| Compound | Space group | System | Functional | Remark | Result |
|---|---|---|---|---|---|
| Hf2 Pt1 Se4 Te2 | - | substitutional Sb on the Te site (next to 2 Hf and 1 Pt) in a sheet, 1 out of 10 | DFT-r2SCAN | doubtful | work function Φ 4.83 eV |
| Ag2 Mg7 Sr3 | R3̄m | - | DFT-r2SCAN | - | elastic stiffness constant C11 52.0 GPa; elastic stiffness constant C12 17.8 GPa; elastic stiffness constant C13 23.4 GPa; elastic stiffness constant C33 58.4 GPa; elastic stiffness constant C44 17.7 GPa; elastic stiffness constant C14 1.9 GPa |
| MgZnSi2P4 | I-4 | electrons | HSE06 + SOC | - | Seebeck coefficient (1e+18 cm⁻³ doping, 900 K) -551 uV/K; Seebeck coefficient (1e+19 cm⁻³ doping, 900 K) -358 uV/K; Seebeck coefficient (1e+20 cm⁻³ doping, 900 K) -198 uV/K; Seebeck coefficient (1e+21 cm⁻³ doping, 900 K) -92 uV/K |
| As2 Be1 | P2₁/c | - | DFT-r2SCAN | - | one-dimensional rms displacement of Be atoms at 298 K 0.090 Å; one-dimensional rms displacement of As atoms at 298 K 0.077 Å |
| In1 Sn3 Zr12 | P4/mmm | - | DFT-r2SCAN | - | C_abs/V of a small sphere in water (400–700 nm) 16 μm²/μm³; C_abs/V of a small sphere in water (700–1350 nm) 4.6 μm²/μm³ |
| SiO₂ (110) [I4̄2d] grown on hexagonal CuI (112̄0) | - | - | r²SCAN+rVV10 | - | shortest interatomic distance across the interface 1.98 Å |
| Rb3AgTe2 | R-3c | - | r²SCAN+rVV10 | - | hole effective mass in the ab plane 18 m0; hole eff. mass (c direction) 4.1 m0 |
| RbDy(SO4)2 | Pnna | at 600 K | DFT-r2SCAN | - | v_median of heat carriers along the axis of smallest κ 1.3 km s⁻¹; median lifetime of the phonons responsible for heat conduction along the hardest heat-flow direction 4.6 ps |
| Mn3 O8 Pa2 | C2/m | - | r²SCAN+U | - | average Bader volume of Mn 9.5 Å^3; average Bader volume of Pa 17.1 Å^3; average Bader volume of O 13.8 Å^3 |
| K1 O5 Si1 U1 | C2/c | - | r²SCAN+U | - | net spin moment 0.00 μB per atom |
| Cd2 Mg1 O6 Ru1 | P2₁/c | - | DFT-r2SCAN | - | site-resolved magnetic moment (Ru) 1.13 μ_B |
| N1 Ta8 | P4₂/mnm | - | DFT-r2SCAN | - | principal component of the electric field gradient at the nitrogen site -3.24 ×10²¹ V/m²; asymmetry parameter η of the N EFG tensor 0.26; absolute value of the nuclear quadrupole coupling constant of nitrogen 1.60 MHz; position of the highest-frequency peak in the nitrogen NQR spectrum 1.31 MHz |